First-principles data

tetragonal CaLiSeF (space group P4/nmm)
functional: PBEsol
effective mass of electrons: 0.42 m_e

TlCuF3 (space group I4/mcm)
functional: r2SCAN
effective mass of electrons: 4.00 m_e

Li2Pb2WO6 (space group P-3)
functional: r2SCAN+rVV10
effective mass of electrons: 0.67 m_e

tetragonal B$_4$NPAs$_2$ (space group P$\bar{4}$m2)
functional: TASK
effective mass of electrons: 0.30 m_e

hexagonal ordered InSe$_{0.5}$S$_{0.5}$ (space group P$\bar{6}$m2), under biaxial strain of +2% in the (0001) plane
functional: r2SCAN+D3(BJ)
effective mass of electrons: 0.12 m_e

rhombohedral LaIClF (space group R3m)
functional: r2SCAN+rVV10
effective mass of electrons: 37.00 m_e

cubic AgAlCr$_4$Te$_8$ (space group F$\bar{4}$3m)
functional: r2SCAN+rVV10
effective mass of electrons: 0.19 m_e

triclinic B$_8$P$_4$Br$_6$ (space group P$\bar{1}$)
functional: r2SCAN+rVV10
effective mass of electrons: 2.90 m_e

triclinic Cr$_3$Sb(PO$_4$)$_6$ (space group P1)
functional: r2SCAN+U
effective mass of electrons: 19.00 m_e

NaNb13O33 (space group C2/m)
functional: r2SCAN
effective mass of electrons: 0.97 m_e

tetragonal TlHBr$_2$ (space group I4/mcm), sheared by +4.5% between the [110] and [001] axes
functional: HSEsol
effective mass of electrons: 0.31 m_e

BaAl2SiS6 (space group P1)
functional: r2SCAN
effective mass of electrons: 0.46 m_e

monoclinic Au$_3$PTe$_2$S$_2$ (space group Pc)
functional: r2SCAN
effective mass of electrons: 0.57 m_e

orthorhombic Ba$_2$Lu$_2$O$_5$ (space group Ima2), under biaxial strain of +1.5% in the (100) plane
functional: PBEsol
effective mass of electrons: 0.46 m_e

monoclinic VAs$_3$O$_9$ (space group Cc)
functional: r2SCAN+U
effective mass of electrons: 45.00 m_e

monoclinic Mg$_2$ZnSSeTe (space group C2)
functional: r2SCAN
effective mass of electrons: 0.22 m_e